Computed values

At the DFT (r2SCAN) level, Ra5Nb2O9(O2) (Cm) shows a conventional cell volume of 621.0 Å³ and a number of formula units Z of 2. According to rVV10, C10H8BrN3O2 (P21/m) has a conventional cell volume of 505.0 Å³ and a number of atoms in the cell of 48. At the AM05 level, InGa2As3 (I-4m2) shows a conventional cell volume of 294.8 Å³, a number of formula units Z of 2 and a volume per atom of 24.57 Å³. According to r2SCAN+rVV10, CuGaO2 (Pna21) has a conventional cell volume of 187.0 Å³, a number of formula units Z of 4 and a volume per atom of 11.69 Å³. According to DFT-PBE, Ba2SnRuO6 (Fm-3m) has a conventional cell volume (40 atoms) of 558.6 Å³. According to DFT (r2SCAN), AuInSn (R-3m) has a conventional cell volume (hexagonal axes) of 439.3 Å³, a number of formula units Z of 6 and a volume per atom of 24.40 Å³. According to r2SCAN+rVV10, LaMg4Ag2 (P42/mnm) has a conventional cell volume (Z = 2) of 318.1 Å³. According to r2SCAN+rVV10, Cs2AgNbS4 (Fddd) has a conventional cell volume of 2029 Å³, a number of formula units Z of 8 and a volume per atom of 31.71 Å³. According to vdW-DF3-opt2, La3P2Se (C2/m) has a conventional cell volume (Z = 2) of 329.2 Å³. At the DFT (LDA) level, YTh2Fe (Cmcm) shows a conventional cell volume of 388.6 Å³, a number of atoms in the cell of 16 and a volume per atom of 24.29 Å³. At the HSEsol level, PtPdLiGa (P4mm) shows a conventional cell volume (Z = 1) of 53.10 Å³ and a volume per atom of 13.28 Å³. At the DFT-PBEsol level, LiRuN (P63mc) shows a conventional cell volume (6 atoms) of 74.19 Å³. According to hybrid DFT (HSE06), Heusler YCu2In (Fm-3m) has a conventional cell volume (Z = 4) of 292.9 Å³. At the DFT-PBEsol level, CdHg2Zn2Te5 (C2) shows a conventional cell volume of 631.3 Å³ and a number of formula units Z of 2. According to PET-OMAD-S (machine-learned potential), ScInS2 (R-3m) has a conventional cell volume (hexagonal axes) of 258.8 Å³ and a number of formula units Z of 3. At the DFT-PBE level, HfAl (P-6m2) shows a conventional cell volume (2 atoms) of 39.38 Å³ and a volume per atom of 19.69 Å³. According to MACE-MPA-0 (machine-learned potential), CrCu4 (C2/m) has a conventional cell volume of 119.4 Å³ and a number of atoms in the cell of 10. At the DFT (LDA) level, shandite-type Ni3Sn2S2 (R-3m) shows a conventional cell volume (hexagonal axes) of 322.6 Å³ and a number of formula units Z of 3. At the r2SCAN+U level, K3FeIF5 (P4/m) shows a conventional cell volume of 219.5 Å³, a number of atoms in the cell of 10 and a volume per atom of 21.95 Å³. According to DFT (r2SCAN), ScNi2B (Pnma) has a conventional cell volume of 180.0 Å³ and a number of atoms in the cell of 16. According to DFT-PBEsol, Hf2TiCu3Ga3 (Amm2) has a conventional cell volume of 271.9 Å³ and a number of formula units Z of 2. At the DFT-PBEsol level, La2CCl (R-3m) shows a conventional cell volume (hexagonal axes, Z = 3) of 271.9 Å³. According to PET-OMat-S (machine-learned potential), Co4HfV3 (Im-3m) has a conventional cell volume of 210.2 Å³ and a number of atoms in the cell of 16. At the DFT (LDA) level, TiSn2NbSe8 (P3m1) shows a conventional cell volume of 270.2 Å³ and a number of atoms in the cell of 12.